Calculated properties

Within PBEsol, tetragonal Ga₂In₂N₇Sc₃ (I4mm, no. 107) is found to have a unit cell volume of 313.7 Å³ and a number of atoms in the cell of 28.
Within r²SCAN, monoclinic B₂Li₂S₇ (C2/c, no. 15) is found to have a unit cell volume (44 atoms) of 843.9 Å³.
Within r2SCAN+rVV10, tetragonal Li₂Na₂S₄Ti (I4̄2m, no. 121) is found to have a unit cell volume of 430.2 Å³ and a number of formula units Z of 2.
Within SevenNet-0 (machine-learned potential), Ce2AuZnSi2 (P-6m2) is found to have a unit cell volume (6 atoms) of 127.9 Å³.
Within PBEsol, trigonal Ag₃AuIn₂Ni₆ (P3m1, no. 156) is found to have a unit cell volume of 185.5 Å³, a number of formula units Z of 1 and a volume per atom of 15.46 Å³.
orthorhombic NPtTi₂ (Cmcm, no. 63) was studied in r²SCAN, where its unit cell volume (Z = 4) equals 202.1 Å³ and its volume per atom equals 12.63 Å³.
Within r²SCAN, AlB2-type HfB2 (P6/mmm) is found to have a unit cell volume (3 atoms) of 29.65 Å³.
rhombohedral Pd₃Pt (R3̄m, no. 166) was studied in SOGGA, where its unit cell volume (hexagonal axes) equals 173.4 Å³ and its number of formula units Z equals 3.
Within r²SCAN, LiUO3 (R3c) is found to have a unit cell volume (hexagonal axes, 30 atoms) of 383.1 Å³.
monoclinic BaCa₇S₁₂Zn₄ (Pm, no. 6) was studied in PET-OMat-S (machine-learned potential), where its unit cell volume equals 535.6 Å³ and its number of formula units Z equals 1.
orthorhombic Al₄As₄InSb (Imm2, no. 44) was studied in MACE-MPA-0 (machine-learned potential), where its unit cell volume equals 513.7 Å³ and its number of formula units Z equals 2.
hexagonal BrLi (P6₃/mmc, no. 194) was studied in PBE, where its unit cell volume (4 atoms) equals 83.29 Å³.
trigonal GeO₄Si (P321, no. 150) was studied in rigid-ion Morse (force field), where its unit cell volume equals 218.0 Å³, its number of formula units Z equals 2 and its volume per atom equals 18.17 Å³.
Within rev-vdW-DF2, orthorhombic H₃NaSSe (Pmc2₁, no. 26) is found to have a unit cell volume of 216.4 Å³ and a number of formula units Z of 2.
Within r²SCAN, tetragonal CInLaY₂ (P4/mmm, no. 123) is found to have a unit cell volume of 128.5 Å³, a number of formula units Z of 1 and a volume per atom of 25.69 Å³.
Within HSE06, PtCo4Ni3 (Pmm2) is found to have a unit cell volume of 97.92 Å³ and a number of formula units Z of 1.